DFT results

Formula  Symmetry  Method  Total spin moment per formula unit [μB]
HfMoO4  Cmmm  r2SCAN meta-GGA  2.00